{"compound": "BaMg2F7", "space_group": "Cmmm", "method": "r2SCAN", "density-of-states mass of conduction electrons [m0]": 29, "effective conduction band density of states (300 K) [per cm³]": 4e+21, "hole effective mass m_p* [m0]": 6.5, "m_h* (DOS) [m0]": 6.6, "hole effective density of states (Nv) at 300 K [per cm³]": 4.2e+20, "spacing between the uppermost valence band and the next one of like spin [eV]": 0.00}
{"compound": "trigonal NaPd2S3", "space_group": "P-3m1", "method": "r2SCAN", "density-of-states mass of conduction electrons [m0]": 3.1, "effective conduction band density of states (300 K) [per cm³]": 1.3e+20, "splitting between the lowest and second-lowest conduction bands [eV]": 0.75, "hole effective mass m_p* [m0]": 2.6, "m_h* (DOS) [m0]": 11, "hole effective density of states (Nv) at 300 K [per cm³]": 9.3e+20}
{"compound": "La3TiSe6", "space_group": "Cmc21", "method": "r²SCAN+rVV10", "density-of-states mass of conduction electrons [m0]": 4.1, "effective conduction band density of states (300 K) [per cm³]": 2.1e+20, "energy of the next same-spin conduction band above the lowest conduction band [eV]": 0.00, "energy distance to the bottom of the conduction band of opposite spin [eV]": 0.25, "hole effective mass m_p* [m0]": 19, "m_h* (DOS) [m0]": 9.0}
{"compound": "NaGdCu2F8", "space_group": "I422", "method": "r2SCAN", "density-of-states mass of conduction electrons [m0]": 3.7, "effective conduction band density of states (300 K) [per cm³]": 1.8e+20, "energy of the next same-spin conduction band above the lowest conduction band [eV]": 0.17, "energy distance to the bottom of the conduction band of opposite spin [eV]": 2.73, "hole effective mass m_p* [m0]": 24, "m_h* (DOS) [m0]": 9.4}
{"compound": "tetragonal PbTiO4", "space_group": "I41md", "method": "r2SCAN", "density-of-states mass of conduction electrons [m0]": 0.56, "effective conduction band density of states (300 K) [per cm³]": 1.1e+19, "splitting between the lowest and second-lowest conduction bands [eV]": 0.00, "hole effective mass m_p* [m0]": 1.9, "m_h* (DOS) [m0]": 1.9, "hole effective density of states (Nv) at 300 K [per cm³]": 6.7e+19}
{"compound": "trigonal Pb2(BO3)Br", "space_group": "P321", "method": "r2SCAN", "density-of-states mass of conduction electrons [m0]": 2.0, "effective conduction band density of states (300 K) [per cm³]": 6.9e+19, "splitting between the lowest and second-lowest conduction bands [eV]": 1.25, "hole effective mass m_p* [m0]": 1.3, "m_h* (DOS) [m0]": 4.2, "hole effective density of states (Nv) at 300 K [per cm³]": 2.1e+20}
{"compound": "NbW3(PO4)6", "space_group": "P1", "method": "r²SCAN+U", "density-of-states mass of conduction electrons [m0]": 2.4, "effective conduction band density of states (300 K) [per cm³]": 9.2e+19, "energy of the next same-spin conduction band above the lowest conduction band [eV]": 0.04, "energy distance to the bottom of the conduction band of opposite spin [eV]": 0.42, "hole effective mass m_p* [m0]": 28, "m_h* (DOS) [m0]": 10}
{"compound": "weberite-type La3TaO7", "space_group": "Cmcm", "method": "r2SCAN", "density-of-states mass of conduction electrons [m0]": 5.7, "effective conduction band density of states (300 K) [per cm³]": 3.4e+20, "splitting between the lowest and second-lowest conduction bands [eV]": 0.29, "hole effective mass m_p* [m0]": 2.2, "m_h* (DOS) [m0]": 3.0, "hole effective density of states (Nv) at 300 K [per cm³]": 1.3e+20}